Computed values

1. monoclinic LuAM: HSE06 calculated energy gap 5.77 eV